First-principles data

a P4$_{2}$/nmc ZrO$_{2}$ (101)/Fm-3m SrF$_{2}$ (111) stack was studied in r²SCAN+rVV10, where its interfacial work of separation equals 0.847 J/m2, its minimum atom–atom distance between film and substrate equals 2.10 Å and its dipole potential step across the interface equals 1.47 eV.

Within r2SCAN, a dilute Yb solute in trigonal Co$_{2}$AlSi$_{2}$ (P-3m1, no. 164) is found to have an enthalpy of solution of Yb of 2.27 eV, an Yb dissolution enthalpy under solute-saturated conditions of 3.75 eV and a misfit volume of Yb of 12.0 Å³.

Within r²SCAN+rVV10, orthorhombic CeGdSe$_{3}$ (Pnma, no. 62) is found to have an atomisation energy per atom of 5.55 eV/atom and a density of 6.82 g/cm3.

Within r2SCAN, monoclinic PtAgAu$_{2}$ (Cm, no. 8) is found to have a plasma frequency of 6.55 eV, a Fermi velocity v$_{F}$ (rms) of 8.98 ×10⁵ m/s, a resistivity–mean free path product (ρλ) of 10.6 ×10⁻¹⁶ Ω m², an ω$_{p}$,min of 6.03 eV, a maximum plasma energy ħω_p of 7.07 eV and a resistivity–mean free path product along the best axis of 8.40 ×10⁻¹⁶ Ω m².

trigonal Ce$_{2}$GeAt$_{2}$ (P-3m1, no. 164) was studied in r²SCAN+rVV10, where its in-plane (ab) hole effective mass equals 40 m0.

Within r2SCAN, hexagonal CuAlBi (P6$_{3}$mc, no. 186) is found to have a density of states within about 0.2 eV of the Fermi energy of 0.372 states/eV per atom.

Within r²SCAN+rVV10, a Pmmn RuB$_{2}$ (110)/I4/mmm K$_{2}$HgO$_{2}$ (001) stack (remark: this method failed a lab check: work of separation) is found to have an interfacial work of separation of 0.41 J/m2.

Within MS0, triclinic ordered ZnSi$_{0.5}$Ge$_{0.5}$PSb (P1, no. 1) (1/1 superlattice) (remark: doubtful) is found to have an average electron effective mass of 0.17 m0.

Within r2SCAN, HfInN2 (P4/mmm) is found to have a mean atomic volume of 12.4 Å³/atom.

HfZr2B6 (P6/mmm) was studied in r2SCAN, where its calculated E$_{gap}$ equals 0.00 eV.

Electrons in rhombohedral ordered In$_{0.5}$Al$_{0.5}$Sb (R3m, no. 160) was studied in r²SCAN+SOC (remark: The undoped crystal's own electrons and holes change the coefficient by 10 μV/K or more up to 10¹⁸ per cm³ at 900 K, and the second set's often at heavier doping and lower temperature too. Those values hang on the gap, and on giving electrons and holes the same relaxation time. r2SCAN usually makes a gap too narrow. HSE06 gives these bands a gap of 0.91 eV), where its thermopower at 900 K for a doping level of 1e+18 cm⁻³ equals -510 μV K⁻¹, its thermopower at 900 K for a doping level of 1e+19 cm⁻³ equals -394 μV K⁻¹, its thermopower at 900 K for a doping level of 1e+20 cm⁻³ equals -218 μV K⁻¹ and its thermopower at 900 K for a doping level of 1e+21 cm⁻³ equals -103 μV K⁻¹.

an Im-3m W (110)/P-62m Pd$_{2}$Si (10-10) stack was studied in r²SCAN+rVV10, where its interfacial work of separation equals 4.36 J/m2 and its minimum atom–atom distance between film and substrate equals 2.45 Å.

Within r2SCAN, La3WO6(BO3) (P63) is found to have an energy above the convex hull of 0.0 meV/atom, an atomisation energy per atom of 7.00 eV/atom, a density of 6.60 g/cm3 and a ΔE$_{f}$ with SOC of -3.312 eV/atom.

Within r2SCAN, monoclinic RbCO$_{2}$N$_{5}$ (Cc, no. 9) is found to have an elastic stiffness constant C$_{46}$ of 3.8 GPa.

Within r2SCAN, WCo4Ni15 (P4/mmm) is found to have an abs(m$_{spin}$) on Co (SOC) of 2.11 μB.

Within r2SCAN, cubic YMgRh$_{2}$ (Fm-3m, no. 225) is found to have an ε$_{2}$^inter(3 eV) of 7.4 and an ε$_{2}$^inter(5 eV) of 6.7.